{"compound": "Ac2PbAt2", "space_group": "R-3m", "method": "r2SCAN+rVV10", "conduction-band density-of-states effective mass [m₀]": 1.9, "effective density of states at the conduction band edge at 300 K [cm^-3]": 6.4e+19, "splitting between the lowest and second-lowest conduction bands [eV]": 1.48, "valence-band hole effective mass [m₀]": 1.4, "density-of-states mass m_d* for holes [m₀]": 3.4, "hole effective density of states (Nv) at 300 K [cm^-3]": 1.6e+20}
{"compound": "In5AtBr4", "space_group": "C2/m, #12", "method": "r2SCAN+rVV10", "conduction-band density-of-states effective mass [m₀]": 1.1, "effective density of states at the conduction band edge at 300 K [cm^-3]": 2.9e+19, "splitting between the lowest and second-lowest conduction bands [eV]": 0.64, "valence-band hole effective mass [m₀]": 0.31, "density-of-states mass m_d* for holes [m₀]": 0.48, "hole effective density of states (Nv) at 300 K [cm^-3]": 8.3e+18}
{"compound": "TlCeCoF6", "space_group": "P-31c, #163", "method": "r2SCAN+U", "conduction-band density-of-states effective mass [m₀]": 25, "effective density of states at the conduction band edge at 300 K [cm^-3]": 3.2e+21, "separation between the lowest conduction band and the next one of the same spin [eV]": 0.00, "energy of the opposite-spin conduction band minimum above the CBM [eV]": 0.13, "density-of-states mass m_d* for holes [m₀]": 34, "hole effective density of states (Nv) at 300 K [cm^-3]": 5.1e+21}
{"compound": "LaRuH5", "space_group": "Immm, #71", "method": "DFT-r2SCAN", "conduction-band density-of-states effective mass [m₀]": 2.6, "effective density of states at the conduction band edge at 300 K [cm^-3]": 1.1e+20, "splitting between the lowest and second-lowest conduction bands [eV]": 1.72, "valence-band hole effective mass [m₀]": 3.8, "density-of-states mass m_d* for holes [m₀]": 4.2, "hole effective density of states (Nv) at 300 K [cm^-3]": 2.2e+20}
{"compound": "C11H12O4", "space_group": "Cc", "method": "r2SCAN+rVV10", "conduction-band density-of-states effective mass [m₀]": 8.6, "effective density of states at the conduction band edge at 300 K [cm^-3]": 6.3e+20, "splitting between the lowest and second-lowest conduction bands [eV]": 0.01, "valence-band hole effective mass [m₀]": 18, "density-of-states mass m_d* for holes [m₀]": 9.3, "hole effective density of states (Nv) at 300 K [cm^-3]": 7.1e+20}
{"compound": "CdSbAsO6", "space_group": "P-31c, #163", "method": "DFT-r2SCAN", "conduction-band density-of-states effective mass [m₀]": 0.27, "effective density of states at the conduction band edge at 300 K [cm^-3]": 3.6e+18, "splitting between the lowest and second-lowest conduction bands [eV]": 1.73, "valence-band hole effective mass [m₀]": 6.7, "density-of-states mass m_d* for holes [m₀]": 21, "hole effective density of states (Nv) at 300 K [cm^-3]": 2.5e+21}
{"compound": "BaAg2SiTe2Se2", "space_group": "Fmm2, #42", "method": "r2SCAN+rVV10", "conduction-band density-of-states effective mass [m₀]": 0.21, "effective density of states at the conduction band edge at 300 K [cm^-3]": 2.4e+18, "splitting between the lowest and second-lowest conduction bands [eV]": 1.52, "valence-band hole effective mass [m₀]": 0.41, "density-of-states mass m_d* for holes [m₀]": 0.42, "hole effective density of states (Nv) at 300 K [cm^-3]": 6.8e+18}
{"compound": "Li6Be3(BO3)4", "space_group": "P-1", "method": "DFT-r2SCAN", "conduction-band density-of-states effective mass [m₀]": 0.76, "effective density of states at the conduction band edge at 300 K [cm^-3]": 1.7e+19, "splitting between the lowest and second-lowest conduction bands [eV]": 0.76, "valence-band hole effective mass [m₀]": 7.5, "density-of-states mass m_d* for holes [m₀]": 8.8, "hole effective density of states (Nv) at 300 K [cm^-3]": 6.5e+20}
{"compound": "Sc2(SO3)3", "space_group": "P6_3/m, #176", "method": "DFT-r2SCAN", "conduction-band density-of-states effective mass [m₀]": 2.3, "effective density of states at the conduction band edge at 300 K [cm^-3]": 8.7e+19, "splitting between the lowest and second-lowest conduction bands [eV]": 0.20, "valence-band hole effective mass [m₀]": 10, "density-of-states mass m_d* for holes [m₀]": 18, "hole effective density of states (Nv) at 300 K [cm^-3]": 2e+21}
{"compound": "Na3Ba2SrBiSb2", "space_group": "Amm2", "method": "r2SCAN+rVV10", "conduction-band density-of-states effective mass [m₀]": 0.45, "effective density of states at the conduction band edge at 300 K [cm^-3]": 7.6e+18, "splitting between the lowest and second-lowest conduction bands [eV]": 0.16, "valence-band hole effective mass [m₀]": 0.53, "density-of-states mass m_d* for holes [m₀]": 0.65, "hole effective density of states (Nv) at 300 K [cm^-3]": 1.3e+19}
{"compound": "gamma-uranyl oxide", "space_group": "I4_1/amd, #141", "method": "DFT-r2SCAN", "conduction-band density-of-states effective mass [m₀]": 12, "effective density of states at the conduction band edge at 300 K [cm^-3]": 1e+21, "splitting between the lowest and second-lowest conduction bands [eV]": 0.00, "valence-band hole effective mass [m₀]": 16, "density-of-states mass m_d* for holes [m₀]": 15, "hole effective density of states (Nv) at 300 K [cm^-3]": 1.5e+21}
{"compound": "NaVTeO5", "space_group": "P2_1/c, #14", "method": "DFT-r2SCAN", "conduction-band density-of-states effective mass [m₀]": 6.9, "effective density of states at the conduction band edge at 300 K [cm^-3]": 4.5e+20, "splitting between the lowest and second-lowest conduction bands [eV]": 0.00, "valence-band hole effective mass [m₀]": 3.5, "density-of-states mass m_d* for holes [m₀]": 5.4, "hole effective density of states (Nv) at 300 K [cm^-3]": 3.1e+20}
{"compound": "Na3ScSb2Se6", "space_group": "C2/m", "method": "r2SCAN+rVV10", "conduction-band density-of-states effective mass [m₀]": 1.2, "effective density of states at the conduction band edge at 300 K [cm^-3]": 3.4e+19, "splitting between the lowest and second-lowest conduction bands [eV]": 0.54, "valence-band hole effective mass [m₀]": 0.40, "density-of-states mass m_d* for holes [m₀]": 0.76, "hole effective density of states (Nv) at 300 K [cm^-3]": 1.6e+19}
{"compound": "Ca4Ti3O10", "space_group": "I4/mmm", "method": "DFT-r2SCAN", "conduction-band density-of-states effective mass [m₀]": 1.5, "effective density of states at the conduction band edge at 300 K [cm^-3]": 4.4e+19, "splitting between the lowest and second-lowest conduction bands [eV]": 0.01, "valence-band hole effective mass [m₀]": 2.2, "density-of-states mass m_d* for holes [m₀]": 3.2, "hole effective density of states (Nv) at 300 K [cm^-3]": 1.4e+20}
{"compound": "BaRe2O8·H2O", "space_group": "P-1, #2", "method": "DFT-r2SCAN", "conduction-band density-of-states effective mass [m₀]": 12, "effective density of states at the conduction band edge at 300 K [cm^-3]": 9.8e+20, "splitting between the lowest and second-lowest conduction bands [eV]": 0.00, "valence-band hole effective mass [m₀]": 7.4, "density-of-states mass m_d* for holes [m₀]": 6.6, "hole effective density of states (Nv) at 300 K [cm^-3]": 4.3e+20}
{"compound": "Sr4N2HI", "space_group": "R-3m, #166", "method": "DFT-r2SCAN", "conduction-band density-of-states effective mass [m₀]": 2.1, "effective density of states at the conduction band edge at 300 K [cm^-3]": 7.4e+19, "splitting between the lowest and second-lowest conduction bands [eV]": 0.14, "valence-band hole effective mass [m₀]": 15, "density-of-states mass m_d* for holes [m₀]": 29, "hole effective density of states (Nv) at 300 K [cm^-3]": 3.9e+21}
{"compound": "RbLaSeS", "space_group": "R3m", "method": "r2SCAN+rVV10", "conduction-band density-of-states effective mass [m₀]": 1.6, "effective density of states at the conduction band edge at 300 K [cm^-3]": 5e+19, "splitting between the lowest and second-lowest conduction bands [eV]": 1.08, "valence-band hole effective mass [m₀]": 1.3, "density-of-states mass m_d* for holes [m₀]": 2.4, "hole effective density of states (Nv) at 300 K [cm^-3]": 9.3e+19}
{"compound": "K2NaLiSe2", "space_group": "Ibam, #72", "method": "r2SCAN+rVV10", "conduction-band density-of-states effective mass [m₀]": 0.28, "effective density of states at the conduction band edge at 300 K [cm^-3]": 3.8e+18, "splitting between the lowest and second-lowest conduction bands [eV]": 1.27, "valence-band hole effective mass [m₀]": 1.9, "density-of-states mass m_d* for holes [m₀]": 4.8, "hole effective density of states (Nv) at 300 K [cm^-3]": 2.6e+20}
{"compound": "Rb2MgMnCl6", "space_group": "R-3m", "method": "r2SCAN+U+rVV10", "conduction-band density-of-states effective mass [m₀]": 8.7, "effective density of states at the conduction band edge at 300 K [cm^-3]": 6.5e+20, "separation between the lowest conduction band and the next one of the same spin [eV]": 0.00, "valence-band hole effective mass [m₀]": 3.7, "density-of-states mass m_d* for holes [m₀]": 5.3, "hole effective density of states (Nv) at 300 K [cm^-3]": 3.1e+20}
{"compound": "TlHoSe2", "space_group": "R-3m, #166", "method": "r2SCAN+rVV10", "conduction-band density-of-states effective mass [m₀]": 2.5, "effective density of states at the conduction band edge at 300 K [cm^-3]": 1e+20, "splitting between the lowest and second-lowest conduction bands [eV]": 0.00, "valence-band hole effective mass [m₀]": 0.28, "density-of-states mass m_d* for holes [m₀]": 0.31, "hole effective density of states (Nv) at 300 K [cm^-3]": 4.3e+18}
{"compound": "Cs2SnI5Cl", "space_group": "I4mm, #107", "method": "r2SCAN+rVV10", "conduction-band density-of-states effective mass [m₀]": 0.25, "effective density of states at the conduction band edge at 300 K [cm^-3]": 3.1e+18, "splitting between the lowest and second-lowest conduction bands [eV]": 3.90, "valence-band hole effective mass [m₀]": 1.0, "density-of-states mass m_d* for holes [m₀]": 2.0, "hole effective density of states (Nv) at 300 K [cm^-3]": 7.1e+19}
{"compound": "PbHgMnCl6", "space_group": "P-31c", "method": "r2SCAN+U+rVV10", "conduction-band density-of-states effective mass [m₀]": 3.2, "effective density of states at the conduction band edge at 300 K [cm^-3]": 1.4e+20, "separation between the lowest conduction band and the next one of the same spin [eV]": 0.00, "valence-band hole effective mass [m₀]": 1.9, "density-of-states mass m_d* for holes [m₀]": 3.2, "hole effective density of states (Nv) at 300 K [cm^-3]": 1.4e+20}
{"compound": "Pb2PaMoO6", "space_group": "C2/m, #12", "method": "r2SCAN+U", "conduction-band density-of-states effective mass [m₀]": 0.41, "effective density of states at the conduction band edge at 300 K [cm^-3]": 6.6e+18, "separation between the lowest conduction band and the next one of the same spin [eV]": 0.56, "valence-band hole effective mass [m₀]": 2.5, "density-of-states mass m_d* for holes [m₀]": 4.0, "hole effective density of states (Nv) at 300 K [cm^-3]": 2e+20}
{"compound": "Tutton salt (NH4)2Be2NiF8·6H2O", "method": "r2SCAN+U+rVV10", "conduction-band density-of-states effective mass [m₀]": 15, "effective density of states at the conduction band edge at 300 K [cm^-3]": 1.4e+21, "separation between the lowest conduction band and the next one of the same spin [eV]": 0.00, "energy of the opposite-spin conduction band minimum above the CBM [eV]": 0.20, "valence-band hole effective mass [m₀]": 20, "density-of-states mass m_d* for holes [m₀]": 10}